DFT results

1. Y4GeN3 (space group P63/mmc): DFT (r2SCAN) shear modulus 91 GPa, modulus of elasticity in tension 223 GPa
2. RbP5 (space group Pmc21): r2SCAN+rVV10 electron effective mass m$_{n}$* (density of states) 1.1 m₀, effective conduction band density of states (300 K) 3e+19 cm^-3, gap to the next-higher conduction band 0.54 eV, effective mass (holes) 3.1 m₀, m*$_{DOS}$,h 7.3 m₀, effective density of states for holes at T = 300 K 4.9e+20 cm^-3
3. Pd5PtGa2 (space group Pbam): DFT (r2SCAN) d$_{NN}$(Pd–Ga) 2.74 angstrom, nearest-neighbour spacing d(Pd–Pd) 2.74 angstrom, d$_{NN}$(Pt–Ga) 2.74 angstrom
4. Al$_{2}$GaPd$_{6}$ (space group P4$_{2}$/mnm): DFT (r2SCAN) d$_{NN}$(Pd–Ga) 2.51 angstrom, d$_{NN}$(Pd–Al) 2.58 angstrom
5. Hf$_{2}$S$_{5}$Se$_{3}$V$_{2}$ (space group Pm): HSE06+D3(BJ) calculated bandgap energy 0.0 eV
6. B$_{4}$BaF$_{2}$O$_{6}$ (space group Cc): DFT (r2SCAN) stiffness coefficient c$_{44}$ 4.5 GPa, stiffness coefficient c$_{55}$ 3.8 GPa, stiffness coefficient c$_{66}$ 62.8 GPa, stiffness coefficient c$_{15}$ -5.4 GPa, stiffness coefficient c$_{25}$ -3.3 GPa, stiffness coefficient c$_{35}$ -4.0 GPa
7. Co$_{2}$Cr$_{8}$CuFeS$_{16}$ (space group R3m): DFT (r2SCAN) Pugh's ratio B/G 2.01, v$_{l}$ 6.25 km s⁻¹, v$_{t}$ 3.42 km s⁻¹, average speed of sound 3.81 km s⁻¹, characteristic Debye temperature Θ 438 K, κ$_{min}$ 1.1 W/(m K)
8. Ga$_{2}$LaPd$_{2}$ (space group P4/nmm): DFT (r2SCAN) width of the hyperbolic region 0.00 eV, average interband ε₂ between 800 and 2500 nm 43
9. Bi$_{4}$CdSe$_{7}$ (space group P2$_{1}$/m): r2SCAN+rVV10 ρ 7.42 g cm⁻³, energy above the convex hull of competing phases 9 meV per atom, cohesion energy 3.01 eV per atom
10. Ag$_{3}$S$_{4}$Ta (space group P-43m): r2SCAN+rVV10 vibrational Helmholtz free energy at 50 K 32 meV per atom, vibrational Helmholtz free energy at 100 K 26 meV per atom, vibrational Helmholtz free energy at 200 K 3 meV per atom, vibrational Helmholtz free energy at 298 K -30 meV per atom, vibrational Helmholtz free energy at 600 K -175 meV per atom, vibrational Helmholtz free energy at 1000 K -425 meV per atom
11. Sr3TeS2 (space group Immm), N on S's site: r2SCAN+rVV10 with HSE06 band edges ZPL (e⁻ capture at q = 0) 1.62 eV, Franck-Condon shift d$_{FC}$ for capture of an electron by a center of charge 0 0.77 eV, ⟨ħω⟩ (e⁻ capture, initial q = 0) 16 meV, lower limit of the Huang-Rhys parameter for electron capture at q = 0 47.4, classical barrier for electron capture by multiphonon emission at a center of charge 0 0.24 eV, PL band maximum ħω_max for radiative capture of a CBM electron in charge state 0 0.86 eV
12. AsBe$_{2}$P$_{3}$Si$_{2}$ (space group C2), O$_{As}$ defect, growth conditions most conducive to defect formation: r2SCAN with HSE06 band edges defect formation enthalpy with the Fermi energy at midgap 2.98 eV